A sheet of GaSe [C2/m] (2 layers) was studied in r2SCAN+D3(BJ), where its cleavage energy Ecl equals 0.27 J m⁻².
Hf2CoIr2CuGa2 [P-4m2] was studied in r2SCAN + spin-orbit coupling, where its MAE per unit volume equals 0.80 MJ/m³ and its MCA energy equals 0.60 meV per magnetic atom.
Within DFT (r2SCAN), CaCuZn2 [Cmcm] is found to have a R at λ = 450 nm of 47 %, a R at λ = 550 nm of 62 %, a R at λ = 633 nm of 70 % and a R at λ = 650 nm of 72 %.
Within MACE-MPA-0 (machine-learned potential), a substitutional Nb impurity at the Y site in tetragonal YC2 (substitution level 1/8) is found to have a substitution energy of 2.26 eV.